Calculated properties

Task: estimate the r2SCAN+rVV10 result for CsBa2Br3Cl2 (P21/c).
Answer: unit cell volume (Z = 4) 1109 Å³ and volume per atom 34.67 Å³

Q: What does PBEsol give for LaYPtRh (Amm2, No. 38)?
A: The cell volume is 177.7 Å³ and the number of atoms in the cell is 8.

Task: estimate the PBEsol result for InGaPSb (P3m1, No. 156).
Answer: unit cell volume 107.9 Å³ and number of atoms in the cell 4

Q: What does LDA give for B82 Ni2In?
A: The unit cell volume (Z = 2) is 77.64 Å³.

Q: What does LDA give for V2Sn (I4/mmm, No. 139)?
A: The cell volume is 89.80 Å³, the number of formula units Z is 2 and the volume per atom is 14.97 Å³.

Q: What does EAM (force field) give for TiNiPt3 (Cm)?
A: The unit cell volume (10 atoms) is 144.4 Å³ and the volume per atom is 14.44 Å³.

Q: What does r2SCAN give for AgIn15Sn16O56 (R-3)?
A: The cell volume (hexagonal axes, 264 atoms) is 3226 Å³ and the volume per atom is 12.22 Å³.

Task: estimate the LDA result for YZrB4 (P6/mmm).
Answer: cell volume V 63.69 Å³ and number of formula units Z 1

Q: What does PBE give for CoAgZn2 (P4/mmm, No. 123)?
A: The volume of the unit cell (Z = 1) is 55.89 Å³.

Task: estimate the r2SCAN result for EuCdGeSe4 (Ama2, No. 40).
Answer: unit cell volume (Z = 4) 768.0 Å³

Q: What does LDA give for LaAgOS (lanthanum silver oxysulfide) (P4/nmm, No. 129)?
A: The unit cell volume is 139.1 Å³ and the number of atoms in the cell is 8.

Q: What does PBE give for MnFe3 (C2/m, No. 12)?
A: The volume of the conventional unit cell is 87.24 Å³, the number of atoms in the cell is 8 and the volume per atom is 10.90 Å³.

Task: estimate the PET-OMAD-S (machine-learned potential) result for Y3Si6N11 (P4bm).
Answer: volume of the conventional unit cell (40 atoms) 474.1 Å³ and volume per atom 11.85 Å³

Q: What does HSE06+D3 give for TlCr5Se8 (C2/m, No. 12) (remark: D3 may have made this false)?
A: The conventional cell volume (Z = 2) is 587.2 Å³.

Q: What does r2SCAN give for Li4In (I4/m, No. 87)?
A: The conventional cell volume (10 atoms) is 187.5 Å³ and the volume per atom is 18.75 Å³.

Q: What does r2SCAN give for Mg4CuO5 (I4/mmm, No. 139)?
A: The unit-cell volume (20 atoms) is 185.9 Å³.